Computed values

r²SCAN+rVV10 gives In₂GeI₈ [C2/m] an energy offset between the first and second valence bands of 0.30 eV.
r2SCAN gives SrFeCoP2 [I-4m2] a Vzz(Co) of -1.12 ×10²¹ V/m², a Co-site field-gradient asymmetry parameter of 0.00, a Co quadrupolar coupling magnitude of 11.3 MHz, a frequency of the uppermost Co NQR line of 2.43 MHz, a Vzz(P) of 0.92 ×10²¹ V/m² and a P-site field-gradient asymmetry parameter of 0.15.
r2SCAN gives RuSrSi [P4/nmm] an optical reflectivity R at 450 nm of 37 %, an optical reflectivity R at 550 nm of 32 %, an optical reflectivity R at 633 nm of 30 % and an optical reflectivity R at 650 nm of 31 %.
r2SCAN gives Ga₂La₄C [I4/mmm] an electron occupation of the 5d subshell per lanthanum atom of 2.0, an electron occupation of the 4f subshell per lanthanum atom of 0.2, a DOS-weighted average of E − EF over occupied La 4f states of -1.11 eV, an electron occupation of the 4s subshell per gallium atom of 1.3, a DOS-weighted average of E − EF over occupied Ga 4s states of -5.62 eV and an electron occupation of the 4p subshell per gallium atom of 2.2.
r²SCAN+rVV10 predicts that a-Ti₀.₈₈Pb₀.₁₂O₁.₈₈ (remark: a learned potential made the glass) has a specific heat capacity in the harmonic approximation at 100 K of 0.211 J g⁻¹ K⁻¹, a specific heat capacity in the harmonic approximation at 150 K of 0.329 J g⁻¹ K⁻¹, a specific heat capacity in the harmonic approximation at 200 K of 0.423 J g⁻¹ K⁻¹, a specific heat capacity in the harmonic approximation at 250 K of 0.494 J g⁻¹ K⁻¹, a specific heat capacity in the harmonic approximation at 300 K of 0.546 J g⁻¹ K⁻¹ and a specific heat capacity in the harmonic approximation at 400 K of 0.613 J g⁻¹ K⁻¹.
r2SCAN predicts that Pt2ZnAl [I4/mmm] has a crystallographic density Dx of 14.11 g/cm³, a ΔE vs. competing phases of 27 meV/atom, an energy of cohesion of 4.96 eV/atom and a total DOS at the Fermi energy of 0.20 per eV per atom.
r²SCAN+rVV10 predicts that BiLiS₂ [Pnnm] has a net spin moment of 0.00 μ_B/atom.
r2SCAN gives Ni₃La₂As₄ [P-4m2] a crystallographic density Dx of 7.45 g/cm³.
r²SCAN+rVV10 gives VBa₂Se₅ [Cm] a Vzz(V) of 2.40 ×10²¹ V/m², a V-site field-gradient asymmetry parameter of 0.34, a V quadrupolar coupling magnitude of 3.02 MHz and a frequency of the uppermost V NQR line of 0.638 MHz.
HSE06 predicts that VNiSbO₆ [P-31c] has a maximum magnitude of the atomic-sphere moment μ(Ni) of 1.75 μB.
r²SCAN+rVV10 predicts that PaGaI₆ [C2/m] has an n-type DOS effective mass of 29 m₀, an effective density of states for electrons at T = 300 K of 4e+21 per cm³, an energy separation to the next conduction band of 0.06 eV, a hole effective mass mh* of 0.80 m₀, an in-plane effective mass of holes of 0.56 m₀ and a density of states effective mass of holes of 1.6 m₀.
r²SCAN with spin–orbit coupling gives electrons in RbLiBr2 [Cmcm] a Seebeck coefficient at 300 K and a carrier concentration of 1e+18 cm⁻³ of -370 μV/K, a Seebeck coefficient at 300 K and a carrier concentration of 1e+19 cm⁻³ of -183 μV/K and a Seebeck coefficient at 300 K and a carrier concentration of 1e+20 cm⁻³ of -54 μV/K.
r2SCAN predicts that Cu substituting for Mg in CaMgTi2O6 [R3] (1 in 4) has a unit-cell edge length a of 5.178 Å, a cell length c of 14.29 Å, an average nearest-neighbor distance at the 6-coordinate dopant site of 2.113 Å and a ΔV/V (per-atom volumes) of -0.094 %.
r²SCAN+rVV10 with HSE06 band edges gives Bi₃Se₄(0001)/Ba₃MgNb₂O₉(0001) (remark: this method failed a lab check: a barrier's change between two metals on one substrate) a Schottky barrier to the conduction band of 3.44 eV and a Schottky barrier to the valence band of 0.82 eV.
HSE03 predicts that PtPdSi₂ [P4mm] (under uniaxial strain of -1% in the [100] direction) has an average volume per atom of 14.2 Å3/atom.
r²SCAN with HSE06 band edges predicts that a carbon-for-tantalum substitution in B-Ta₂O₅ (in the growth regime where the defect forms most readily) has a defect formation energy of the 0 charge state for EF at the valence band edge of 3.34 eV and a defect formation energy of the -1 charge state for EF at the valence band edge of 4.45 eV.